DFT results

Compound & Symmetry & System & Method & Remark & Result \\
\hline
ordered GaAs$_{0.875}$P$_{0.125}$ & F$\bar{4}$3m & $\mathrm{P_{Ga}}$ defect, on the 16e position, fractional coordinates 0.13, 0.13, 0.13 & DD-RSH-CAM & further charges may be stable & transition level ε(+/2+) measured from the VBM 0.71 eV; transition level ε(+/2+) measured down from the CBM 0.92 eV; transition level ε(0/+) measured from the VBM 0.99 eV; transition level ε(0/+) measured down from the CBM 0.64 eV \\
zircon-type CeSiO$_4$ & - & - & r2SCAN & - & rms displacement of Ce along c at 298 K 0.058 angstrom; u$_{rms}$ of Ce perpendicular to c at 298 K 0.065 angstrom; rms displacement of Si along c at 298 K 0.054 angstrom; u$_{rms}$ of Si perpendicular to c at 298 K 0.067 angstrom; rms displacement of O along c at 298 K 0.074 angstrom; u$_{rms}$ of O perpendicular to c at 298 K 0.092 angstrom \\